Simulation summary

Crystal	Symmetry	Functional	Remark	Result
chromium(III) tantalate	#109	DFT (PBEsol)	-	unit cell volume 257.5 Å³; number of atoms in the cell 24
BiAsTe$_3$	#11	DFT (PBEsol)	-	unit-cell volume 319.0 Å³; number of formula units Z 2
Hf$_2$Sb	#139	DFT (r2SCAN)	-	cell volume V (Z = 4) 262.7 Å³
LiAgSbNi3O8	R3m	PET-OMat-S (machine-learned potential)	-	unit cell volume (hexagonal axes, 42 atoms) 481.5 Å³
L12 ScIr$_3$	-	DFT (PBEsol)	-	cell volume 59.11 Å³; number of atoms in the cell 4
Y$_7$Sc$_{24}$NbO$_{48}$	#148	DFT (r2SCAN)	-	volume of the unit cell (hexagonal axes) 3012 Å³; number of atoms in the cell 240
Nb$_2$Pd$_3$Ag	#99	DFT-LDA	-	cell volume V 93.21 Å³; number of formula units Z 1
stannite Cu$_2$HgGeTe$_4$	-	hybrid DFT (HSE06)	-	unit cell volume 460.6 Å³; number of atoms in the cell 16
La4AlFe3O12	Im-3m	PET-OMat-S (machine-learned potential)	-	cell volume (40 atoms) 477.4 Å³
Ti$_2$Co$_2$GeTe	#26	DFT (r2SCAN)	-	unit cell volume (Z = 2) 176.2 Å³
La8As3NS3	R-3m	DFT (PBEsol)	-	unit cell volume (hexagonal axes, Z = 3) 1228 Å³
Hg$_3$Cd$_3$SeTe$_5$	#156	DFT (r2SCAN)	-	conventional cell volume 412.5 Å³; number of formula units Z 1
ScO(OH)·H$_2$O	#4	r2SCAN+D4	-	unit cell volume 136.2 Å³; number of formula units Z 2
Li$_2$Ti$_3$VO$_8$	#186	PBE+U	-	conventional cell volume (28 atoms) 299.6 Å³
Ta$_5$Co$_4$P$_4$	#87	DFT (r2SCAN)	-	volume of the unit cell (Z = 2) 339.6 Å³
Nb$_4$Co$_3$Ir	#139	DFT (PBEsol)	-	cell volume V (Z = 2) 227.0 Å³
Sr2BeN2	I4/mmm	DFT (PBEsol)	-	volume of the conventional unit cell 169.0 Å³; number of formula units Z 2
NaBaCeAsO₆	No. 216	MACE-MPA-0 (machine-learned potential)	-	volume of the conventional unit cell (Z = 4) 557.0 Å³; volume per atom 13.92 Å³
Mo$_2$PtSe$_6$	#12	rev-vdW-DF2	-	cell volume (Z = 2) 388.6 Å³; volume per atom 21.59 Å³
Na$_2$WTcO$_6$	#11	DFT (r2SCAN)	-	conventional cell volume (Z = 2) 224.6 Å³; volume per atom 11.23 Å³
ScBi$_2$SeS$_3$Cl	#8	PET-OMat-S+D3(BJ) (machine-learned potential)	doubtful: it relaxed to a cell whose proportions differ from the given one's by over 8%	unit-cell volume (Z = 2) 368.8 Å³; volume per atom 23.05 Å³
LiTlAgCl3	P21/m	r2SCAN+rVV10	-	unit cell volume 281.9 Å³; number of formula units Z 2
BeSi(PO$_4$)$_2$	#5	DFT (r2SCAN)	-	volume of the conventional unit cell 295.4 Å³; number of formula units Z 2
HfIrAs	#62	DFT (r2SCAN)	-	volume of the conventional unit cell (Z = 4) 196.0 Å³
PbZn3Te4	P-43m	r2SCAN+rVV10+SOC	-	volume of the unit cell 259.3 Å³; number of formula units Z 1
CoNi	#62	DFT (r2SCAN)	-	unit cell volume 84.87 Å³; number of formula units Z 4; volume per atom 10.61 Å³
Zr$_2$Mo$_2$C$_3$	#166	r2SCAN+rVV10	-	volume of the conventional unit cell (hexagonal axes, 21 atoms) 271.4 Å³
sodium zinc antimonide	#129	DFT (PBE)	-	volume of the conventional unit cell (6 atoms) 150.3 Å³
Ruddlesden–Popper Na$_2$La$_2$Ti$_3$O$_{10}$	-	DFT (r2SCAN)	-	volume of the conventional unit cell (Z = 2) 422.2 Å³; volume per atom 12.42 Å³
Sc$_4$Se$_5$	#87	DFT (r2SCAN)	-	cell volume V 398.3 Å³; number of atoms in the cell 18
rock-salt AgF	Fm-3m	SCAN	-	volume of the conventional unit cell (Z = 4) 118.0 Å³
YMgSn$_2$	#121	DFT (r2SCAN)	-	cell volume V 800.0 Å³; number of formula units Z 8; volume per atom 25.00 Å³